Simulation summary

[r²SCAN] RbBe2P3O10 in C2/c, at 300 K: frequency at 50% cumulative lattice thermal conductivity for 100 nm grains = 100 cm⁻¹, frequency at 90% cumulative lattice thermal conductivity for 100 nm grains = 427 cm⁻¹
[r²SCAN] Ga1 Ir1 Li1 Nb1 in F4̄3m: directional harmonic mean hole mass ⟨1/mh*⟩⁻¹ = 0.268 m_e, G_Hill = 88.85 GPa, Young's modulus (Voigt–Reuss–Hill average) = 229.7 GPa, single-crystal elastic constant C11 = 252.2 GPa, single-crystal elastic constant C12 = 150.6 GPa
[GGA-PBEsol] Al2 N4 Sc1 Y1 in P2/m: formation energy from the elements = -1.51 eV per atom
[r2SCAN+rVV10] C₁₉H₁₄NP in P1̄: C45 = 0.6 GPa, C46 = 0.4 GPa, C56 = 2.5 GPa
[r²SCAN] hexagonal GdPdAl: absorption cross section per unit volume of a small sphere in water from 400 to 700 nm = 19 μm²/μm³, absorption cross section per unit volume of a small sphere in water from 700 to 1350 nm = 6.4 μm²/μm³
[r²SCAN] Co7Ni3 in Amm2: C11 = 293 GPa, C12 = 161 GPa, C13 = 190 GPa, C22 = 299 GPa, C23 = 187 GPa, C33 = 288 GPa
[r2SCAN+rVV10 shifted to the HSE06 gap] C2 F2 O5 in P4₁2₁2: index of refraction at 589 nm for light polarized perpendicular to the c-axis = 1.52, refractive index along the c axis at 589 nm = 1.53
[r²SCAN] Ag3 Al1 Ca4 in Pmm2: DOS at the Fermi level = 0.65 per eV per atom
[GGA-PBEsol] Fe1 Mg1 Pt2 in Pmmm: net spin moment = 0.89 μB/atom
[HSE06+SOC] C14 HfAl2 in P63/mmc, holes: Seebeck coefficient α for a doping density of 1e+21/cm³ at 900 K = 32 uV/K
[r²SCAN] Mg2 Pd3 in P4/mmm: DOS at the Fermi level = 0.34 per eV per atom
[AM05] Bi2 O6 Ru1 Ti1 in C2/m (remark: doubtful: it includes the strain energy of another functional's geometry): formation energy from the elements = -1.36 eV per atom
[r²SCAN] C1 In1 Mn2 in P6₃/mmc: zz component of the Mn electric-field-gradient tensor in its principal axis system = -0.12 ×10²¹ V/m², asymmetry parameter η of the Mn EFG tensor = 0.00, absolute value of eQV_zz/h at the manganese nucleus = 0.964 MHz, max. NQR freq. (Mn) = 0.289 MHz, zz component of the In electric-field-gradient tensor in its principal axis system = -14.3 ×10²¹ V/m², asymmetry parameter η of the In EFG tensor = 0.00
[r²SCAN] Al2Se2S in Imm2: index of refraction for a-polarized light = 2.279, refractive index for light polarized along the b axis = 2.252, refractive index nc (E ∥ c) = 2.232
[RPA@r2SCAN] Cu1 Mo1 Ti2 in Fm3̄m: formation energy from the elements = -0.06 eV per atom
[r²SCAN] crystalline Pt3Nb on amorphous Al2O3 with 2 O/nm² between them (remark: a learned potential made the glass; this method failed its lab check): WF_eff = 5.451 eV
[r²SCAN] Bi1 O6 Ru2 in P3̄1m, (101̄1) surface, terminated by O over O and Ru: WF = 5.71 eV
[rev-vdW-DF2] Ge1 I1 La1 Zn1 in R3̄m, biaxially strained by +1.2% in the (0001) plane: calculated electronic band gap = 0.50 eV
[r²SCAN] rubidium carbonate in P2₁/c: VB1–VB2 splitting = 0.00 eV
[GGA-PBEsol] Ge1 Pb1 Si4 in Imm2: volume = 23.2 Å³/atom
[r2SCAN+rVV10] As1 Te3 Zr3 in P6₃/m: volume = 28.8 Å³/atom
[r²SCAN] Mg4 S1 Se2 Te1 in P4̄m2: refractive index for light polarized perpendicular to the c axis = 2.093, refractive index nc (E ∥ c) = 2.094
[MACE-MPA-0 (machine-learned potential)] B1 Co3 Sr1 in Imma: formation energy from the elements = 0.04 eV per atom
[r²SCAN] F5 Ge1 Li1 in C2/c: conduction-band density-of-states effective mass = 0.83 m_e, conduction band effective density of states Nc at 300 K = 1.9e+19 cm^-3, gap to the next-higher conduction band = 2.33 eV, effective mass of holes = 13 m_e, mdh* = 11 m_e, Nv at 300 K = 9.5e+20 cm^-3